| Compound | Symmetry | Case | Method | Remark | Result | measured |
|---|---|---|---|---|---|---|
| Fe3Ta5 | P6_3/mcm | - | DFT-r2SCAN | - | total spin moment (SOC included) 0.07 μB per formula unit | - |
| CsNaPdSb2 | Cmcm | - | r2SCAN+rVV10 shifted to the HSE06 gap | - | long-wavelength refractive index 3.57; ε_inf 12.7; real part of the complex refractive index at 589 nm 2.70; optical birefringence (λ → ∞) 0.238; optical anisotropy Δn (589 nm) 1.363; E_onset (direct absorption, α = 1/μm) 1.08 eV | - |
| Sr2Ca4Te5Se | C2/m | - | AM05 | doubtful: it includes the strain energy of another functional's geometry | formation energy referenced to the Immm phases of SrCa2Te3 and SrCa2Se3 8.822 meV atom⁻¹ | - |
| (100)-oriented CoGa2Mn surface | P4/mmm | terminated by a half-occupied layer of Ga over MnCo | DFT-r2SCAN | - | local moment on the manganese atoms nearest the surface 3.76 μB; local moment on the cobalt atoms nearest the surface 1.36 μB | - |
| AlTi4Zn3 | Pmmm | - | DFT-PBEsol | - | cell volume per atom 15.0 A^3/atom | - |
| (110)-oriented AuHfPt2 surface | P4/mmm | 9.7 Å thin film | DFT (LDA) | - | D(E) averaged from about 0.2 eV below to about 0.2 eV above EF 0.405 states/eV per atom | - |
| tetragonal CHN | I4mm | - | HSE06+BSE | - | Eb (lowest direct exciton) 4.710 eV; E_opt (first bright exciton) 5.003 eV; real part of the complex refractive index at 589 nm with excitonic effects 1.597 | - |
| Nb2Ru3Ga | P4/mmm | - | DFT-r2SCAN | metallic, and in good metals electrons carry most of the heat | bulk-to-shear modulus ratio 3.13; vl 5.76 km/s; vt 2.73 km/s; average speed of sound 3.07 km/s; θ_Debye 370 K; minimum lattice thermal conductivity 1.0 W m⁻¹ K⁻¹ | - |
| Ba2Tl | I4/mmm | - | optB86b-vdW | - | total magnetic moment per atom 0.00 Bohr magnetons per atom | - |
| Sc2Y | C2/m | - | DFT-r2SCAN | - | elastic tensor component C46 0.2 GPa | - |
| GaGeRu4Zn2 | P4/mmm | neutral ruthenium antisite on the germanium site (RuGe), 32-atom supercell, elemental reference states | r2SCAN-L | doubtful: it includes the strain energy of another functional's geometry | defect formation enthalpy ΔHf 1.63 eV | - |
| Se2Si | P2_1/c | selenium interstitial (Se_i) | DFT-HSE06 | - | (-/2-) charge transition level above the VBM 2.87 eV; (-/2-) charge transition level below the CBM 0.22 eV | - |
| BaPdS2 (010) (Cmcm)/NdOBr (001) (P4/nmm) heterostructure | - | - | r2SCAN+rVV10 with HSE06 band edges | 4f levels left out | band offset VBM(film) − VBM(substrate) 3.40 eV; band offset CBM(film) − CBM(substrate) -0.89 eV | - |
| CsF3Sn | Pnma | - | DFT-r2SCAN | - | phonon cutoff frequency 497 cm^-1; maximum ωLO(Γ) 497 cm^-1; first moment of the normalized phonon density of states 168 cm^-1; Debye temperature from the mean phonon frequency 322 K; largest phonon band gap 56 cm^-1; vibrational zero-point energy 31.2 meV atom⁻¹ | - |
| bcc Ta | - | biaxially strained by -0.5% in the (111) plane | DFT-r2SCAN | - | calculated Eg 0.00 eV | unstrained Ta (Im-3m): band gap 0 eV (a metal, no gap) |
| AlCuTi2 | P2_1/m | - | PET-MAD-S 1.6 (machine-learned potential) | - | Voigt–Reuss–Hill shear modulus 51.29 GPa; Young's modulus E in the Hill approximation 133.0 GPa; ν_VRH 0.296; polycrystalline longitudinal sound velocity 5.898 km/s; polycrystalline transverse sound velocity 3.175 km/s; elastic-constant Debye temperature TD 426.1 K | - |